Calculated properties

C17H14CoN2O4 (No. 2) was studied in r2SCAN+rVV10, where its energy above hull equals 151 meV/atom, its cohesive energy equals 5.26 eV/atom and its density equals 1.79 g/cm³.
Within r2SCAN, perovskite YGaO3 (No. 62) is found to have an energy above hull of 31 meV/atom, a cohesive energy of 6.10 eV/atom and a density of 6.25 g/cm³.
Within r2SCAN+rVV10, K3Nd2YSe6 (No. 12) (remark: 4f levels left out) is found to have an energy above hull of 3 meV/atom and a density of 4.49 g/cm³.
Within r2SCAN, Ca2CuZn2As3 (No. 194) is found to have an energy above hull of 0.0 meV/atom, a cohesive energy of 3.31 eV/atom and a density of 5.07 g/cm³.